DFT results

GGA-PBEsol gives CoFe (R-3m) a unit-cell volume (hexagonal axes, 6 atoms) of 64.35 Å³.
LAK gives marcasite-type FeSe2 a unit-cell volume of 129.0 Å³ and a number of formula units Z of 2.
r2SCAN meta-GGA predicts that Ti5Si2N3 (R-3m) has a unit-cell volume (hexagonal axes) of 349.8 Å³, a number of atoms in the cell of 30 and a volume per atom of 11.66 Å³.
MACE-MPA-0 (machine-learned potential) gives PbHg2Te3 (P-3m1) a unit-cell volume (Z = 1) of 187.1 Å³.
PBE+U gives MnGeO3 ilmenite a unit-cell volume (hexagonal axes, Z = 6) of 328.6 Å³.
GGA-PBE predicts that WC-type VN (P-6m2) has a unit-cell volume (2 atoms) of 17.24 Å³.
GGA-PBE predicts that rocksalt LaSb (Fm-3m) has a unit-cell volume of 280.5 Å³ and a number of formula units Z of 4.
PET-OMat-S (machine-learned potential) predicts that MgLaNi2Ga2 (P-3m1) has a unit-cell volume (6 atoms) of 109.7 Å³ and a volume per atom of 18.29 Å³.
r2SCAN meta-GGA gives KZnSb (P-6m2) a unit-cell volume of 94.53 Å³, a number of formula units Z of 1 and a volume per atom of 31.51 Å³.
GGA-PBE gives Cs4InVP4 (I222) a unit-cell volume of 720.1 Å³ and a number of formula units Z of 2.
GGA-PBE predicts that CuBS2 (P21/c) has a unit-cell volume (Z = 4) of 239.8 Å³ and a volume per atom of 14.99 Å³.
r2SCAN meta-GGA predicts that LiGeP (P6_3mc) has a unit-cell volume (Z = 2) of 112.8 Å³.
r2SCAN meta-GGA gives LaScMg4 (Cm) a unit-cell volume of 311.2 Å³ and a number of atoms in the cell of 12.
PET-OMAD-S (machine-learned potential) gives Ga3NPAs (P3m1) a unit-cell volume of 107.1 Å³, a number of atoms in the cell of 6 and a volume per atom of 17.85 Å³.
PET-OMAD-S (machine-learned potential) predicts that ScMgAlO4 (R3m) has a unit-cell volume (hexagonal axes) of 226.1 Å³, a number of atoms in the cell of 21 and a volume per atom of 10.76 Å³.
AM05 gives In2AlGaSb3As (Amm2) a unit-cell volume of 482.4 Å³ and a number of formula units Z of 2.